formula & space group & theory & result \\
\hline
ZrCo4Sn6 & #121 & r2SCAN & nearest neighbours (Co–Sn) 2.49 Å; nearest neighbours (Zr–Co) 3.04 Å \\
SrCaNiSi & #160 & r²SCAN+rVV10 & nearest neighbours (Ni–Si) 2.34 Å; nearest neighbours (Ca–Ni) 3.00 Å; nearest neighbours (Sr–Si) 3.16 Å \\
RhInSn & F-43m & r2SCAN & nearest neighbours (Rh–In) 2.74 Å; nearest neighbours (Rh–Sn) 2.74 Å \\
ZrNbIr6 & #123 & r2SCAN & nearest neighbours (Ir–Ir) 2.72 Å; nearest neighbours (Nb–Ir) 2.75 Å; nearest neighbours (Zr–Ir) 2.78 Å \\
PuRu2SiC & #63 & r2SCAN & nearest neighbours (Ru–C) 1.88 Å; nearest neighbours (Ru–Si) 2.46 Å; nearest neighbours (Pu–C) 2.68 Å \\
Co2Ni & P-3m1 & r2SCAN & nearest neighbours (Co–Co) 2.45 Å; nearest neighbours (Ni–Ni) 2.46 Å \\
Li3Sc2TiS6 & #12 & r2SCAN & nearest neighbours (Ti–S) 2.48 Å; nearest neighbours (Sc–S) 2.56 Å; nearest neighbours (Li–S) 2.61 Å \\
MgAl2Se4 & #82 & r²SCAN+rVV10 & nearest neighbours (Al–Se) 2.39 Å; nearest neighbours (Mg–Se) 2.57 Å \\
FePd4Au5 & C2/m & r2SCAN & nearest neighbours (Fe–Pd) 2.70 Å; nearest neighbours (Pd–Au) 2.74 Å; nearest neighbours (Au–Au) 2.83 Å \\
LaCoGeN & #129 & r2SCAN & nearest neighbours (Ge–N) 1.93 Å; nearest neighbours (Co–Ge) 2.30 Å; nearest neighbours (La–N) 2.43 Å \\
HoErCF2 & #156 & r2SCAN & nearest neighbours (Er–F) 2.35 Å; nearest neighbours (Ho–F) 2.36 Å; nearest neighbours (Er–C) 2.48 Å \\
Pb2Cu3O2(NO3)2(SeO3)2 & Cmc21 & r²SCAN+U+rVV10 & nearest neighbours (N–O) 1.25 Å; nearest neighbours (Se–O) 1.70 Å; nearest neighbours (Cu–O) 1.91 Å; nearest neighbours (Pb–O) 2.38 Å \\
TlI-type TlBr & - & r²SCAN+rVV10 & nearest neighbours (Tl–Br) 3.11 Å \\
Sr4Au2N & #139 & r2SCAN & nearest neighbours (Sr–N) 2.55 Å; nearest neighbours (Sr–Au) 3.18 Å \\
Sr2Ag5In5 & #47 & r2SCAN & nearest neighbours (Ag–Ag) 2.87 Å; nearest neighbours (Ag–In) 2.88 Å; nearest neighbours (Sr–Ag) 3.43 Å \\
V2Ru3Ge & #65 & r2SCAN & nearest neighbours (Ru–Ge) 2.54 Å; nearest neighbours (V–Ru) 2.58 Å \\
Y2Pd2Ga3 & #12 & r2SCAN & nearest neighbours (Pd–Ga) 2.62 Å; nearest neighbours (Ga–Ga) 2.66 Å; nearest neighbours (Y–Pd) 2.89 Å \\
Ba3MgAg2 & #123 & r2SCAN & nearest neighbours (Ba–Ag) 3.51 Å; nearest neighbours (Ba–Mg) 3.79 Å \\
KCeBr4 & C2/m & r²SCAN+rVV10 & nearest neighbours (Ce–Br) 2.86 Å; nearest neighbours (K–Br) 3.26 Å \\
Na3LaI6 & #5 & r²SCAN+rVV10 & nearest neighbours (La–I) 3.17 Å; nearest neighbours (Na–I) 3.17 Å \\
Na2PuAgSb2 & #26 & r²SCAN+rVV10 & nearest neighbours (Ag–Sb) 2.79 Å; nearest neighbours (Na–Sb) 3.03 Å; nearest neighbours (Pu–Sb) 3.11 Å \\
LiZn2V3O8 & C2/c & r²SCAN+U & nearest neighbours (V–O) 1.87 Å; nearest neighbours (Zn–O) 1.93 Å; nearest neighbours (Li–O) 2.06 Å \\
Ca2MgPt2 & #71 & r2SCAN & nearest neighbours (Mg–Pt) 2.66 Å; nearest neighbours (Ca–Pt) 3.06 Å \\
Rb2PtTe2 & #71 & r²SCAN+rVV10 & nearest neighbours (Pt–Te) 2.65 Å; nearest neighbours (Rb–Te) 3.61 Å \\
PdV2S4 & #2 & r2SCAN & nearest neighbours (Pd–S) 2.36 Å; nearest neighbours (V–S) 2.37 Å \\
KCu2H3P2O8F2 & #12 & r²SCAN+U & nearest neighbours (H–O) 0.97 Å; nearest neighbours (P–O) 1.50 Å; nearest neighbours (P–F) 1.61 Å; nearest neighbours (Cu–O) 1.95 Å; nearest neighbours (K–O) 2.75 Å \\
Mg2PdGa2 & C2/m & r2SCAN & nearest neighbours (Pd–Ga) 2.47 Å; nearest neighbours (Ga–Ga) 2.51 Å; nearest neighbours (Mg–Ga) 2.75 Å; nearest neighbours (Mg–Pd) 2.82 Å \\
Na2TlPaTe4 & #10 & r²SCAN+rVV10 & nearest neighbours (Pa–Te) 2.93 Å; nearest neighbours (Na–Te) 3.14 Å; nearest neighbours (Tl–Te) 3.29 Å \\
Sr2Ag4Zn & #11 & r2SCAN & nearest neighbours (Ag–Zn) 2.64 Å; nearest neighbours (Sr–Ag) 3.15 Å \\
C4H5CdN3O6 & #14 & r²SCAN+rVV10 & nearest neighbours (O–H) 0.97 Å; nearest neighbours (N–H) 1.04 Å; nearest neighbours (C–O) 1.24 Å; nearest neighbours (C–N) 1.33 Å; nearest neighbours (Cd–O) 2.25 Å \\
V8CN2 & #12 & r2SCAN & nearest neighbours (V–C) 1.92 Å; nearest neighbours (V–N) 1.93 Å \\
TlSnS3 & #2 & r²SCAN+rVV10 & nearest neighbours (S–S) 2.09 Å; nearest neighbours (Sn–S) 2.42 Å; nearest neighbours (Tl–S) 3.20 Å \\